PBEsol gives L12 NbRh3 a cell volume V of 56.80 Å³, a number of atoms in the cell of 4 and a volume per atom of 14.20 Å³.
PET-OMat-S (machine-learned potential) gives Mn4Co3Ni (I4/mmm, tetragonal) a conventional cell volume of 189.3 Å³ and a number of formula units Z of 2.
SevenNet-l3i5 (machine-learned potential) gives HfMoCSi (R3m, rhombohedral) a unit cell volume (hexagonal axes) of 172.5 Å³ and a number of formula units Z of 3.
r²SCAN gives Hf6P2N (C2/m) a cell volume (18 atoms) of 306.0 Å³.
PBEsol predicts that CdNb2O6 (C2/m, monoclinic) has a unit cell volume (18 atoms) of 238.1 Å³.
r2SCAN+rVV10 predicts that Cs2Se2Cl (C2/m, monoclinic) has a cell volume of 790.4 Å³ and a number of formula units Z of 4.
LDA predicts that Ta3Si3CGe5 (P3m1, trigonal) has a unit-cell volume of 230.0 Å³, a number of atoms in the cell of 12 and a volume per atom of 19.17 Å³.
PBEsol gives BaIr (Pnma, orthorhombic) a conventional cell volume (Z = 4) of 235.5 Å³.
PBE gives HfSn3O8 (R-3m, rhombohedral) a volume of the unit cell (hexagonal axes, Z = 3) of 560.3 Å³.
r²SCAN gives SrCuSb (P6_3/mmc, hexagonal) a unit cell volume of 156.6 Å³ and a number of formula units Z of 2.
r²SCAN predicts that Ta2RuPd6 (C2/m) has a volume of the unit cell of 273.2 Å³, a number of atoms in the cell of 18 and a volume per atom of 15.18 Å³.
PET-MAD-S 1.6 (machine-learned potential) gives PbZn3TeSe3 (Pm, monoclinic) a unit cell volume of 215.5 Å³ and a number of atoms in the cell of 8.